r2SCAN predicts that Na4TiO4 (P-1, triclinic) has a volume of the unit cell (Z = 2) of 248.9 Å³.
r2SCAN predicts that MnO (P-62m, hexagonal) (remark: doubtful) has a cell volume (Z = 3) of 70.05 Å³.
r2SCAN+rVV10 gives NbI3Br (P21/c, monoclinic) a cell volume V of 689.8 Å³, a number of atoms in the cell of 20 and a volume per atom of 34.49 Å³.
r2SCAN predicts that LaCd3As3 (P63/mmc) has a unit cell volume of 371.1 Å³, a number of atoms in the cell of 14 and a volume per atom of 26.51 Å³.
rSCAN predicts that Pb2SnZnS4 (P4/mmm) has a volume of the conventional unit cell (Z = 1) of 192.4 Å³.
PET-OMat-S (machine-learned potential) predicts that Sr2Rh2Ru (Immm, orthorhombic) has a unit-cell volume (Z = 2) of 227.6 Å³.
MACE-MPA-0 (machine-learned potential) predicts that ordered Mg0.25Cd0.25Zn0.5Se (Cm, monoclinic) has a volume of the unit cell (16 atoms) of 418.7 Å³.
r2SCAN+rVV10 predicts that LuAgP2S6 (P-31c, trigonal) has a conventional cell volume of 438.0 Å³, a number of atoms in the cell of 20 and a volume per atom of 21.90 Å³.
HSE06 predicts that LiGaCl4 (I-4, tetragonal) (remark: doubtful: two programs disagree under PBEsol) has a conventional cell volume (12 atoms) of 350.8 Å³.
r2SCAN predicts that Ti2W3SbAs9 (C2/m) has a unit cell volume of 1061 Å³ and a number of atoms in the cell of 60.
r2SCAN+D3(BJ) predicts that Pt2AgGe (C2/m) has a unit-cell volume (16 atoms) of 251.2 Å³.
SevenNet-0 (machine-learned potential) gives BaAu3Si (P4/nmm, tetragonal) a unit cell volume (Z = 2) of 240.1 Å³ and a volume per atom of 24.01 Å³.
WC predicts that YGe2 (I41/amd, tetragonal) has a cell volume V of 254.6 Å³ and a number of formula units Z of 4.
PBE predicts that ordered NiGe0.5Si0.5 (Pmm2, orthorhombic) has a volume of the unit cell (4 atoms) of 50.25 Å³.
r2SCAN+rVV10 predicts that PrZrGe (I4/mmm, tetragonal) has a cell volume V (12 atoms) of 299.3 Å³ and a volume per atom of 24.94 Å³.
PBE gives Bi4Se3 (R-3m, rhombohedral) a unit cell volume (hexagonal axes, 21 atoms) of 672.2 Å³.
r2SCAN predicts that ReB2-type OsB2 has a unit cell volume (Z = 2) of 54.24 Å³ and a volume per atom of 9.040 Å³.
PET-OMat-S (machine-learned potential) gives In3GaSb4 (P-43m) a unit cell volume of 279.0 Å³ and a number of atoms in the cell of 8.
PBEsol predicts that In4GeSb2Te (I-42m, tetragonal) has a cell volume V of 535.6 Å³ and a number of formula units Z of 2.
r2SCAN predicts that PtSe2 (P-3m1, trigonal) has a cell volume of 69.78 Å³ and a number of formula units Z of 1.
r2SCAN gives InMo6S8 Chevrel phase a conventional cell volume (hexagonal axes, Z = 3) of 835.2 Å³.
PBEsol gives K2HOBr (P21/m, monoclinic) a cell volume V of 223.8 Å³ and a number of formula units Z of 2.
HSE06+D3 gives C7H5NO5 (P-1) a unit cell volume (Z = 2) of 355.5 Å³ and a volume per atom of 9.876 Å³.
r2SCAN+U+rVV10 predicts that perovskite CaMnO3 (Pnma, orthorhombic) has a volume of the conventional unit cell of 204.6 Å³ and a number of formula units Z of 4.